First-principles data

Compound, Symmetry, Functional, Fröhlich scattering fraction for holes in the impurity-free crystal at room temperature [%], "Ratio of the maximum p-type power factor along the best axis to the worst-axis power factor at the same carrier concentration (AMSET, 300 K)", AMSET best-axis power factor S²σ at optimal hole doping at room temperature [μW/(cm K²)], "Hole conductivity σp from AMSET (10¹⁹ holes/cm³, 300 K) [S/cm]", μp from AMSET at room temperature and 10¹⁹ holes/cm³ [cm²/(V s)]
CsCuO₂, "Cmcm, orthorhombic", "AMSET without the carriers' screening of phonons (r2SCAN's bands fitted to HSE06's, with spin-orbit coupling)", 99, 9.5, 4.7, 1, 1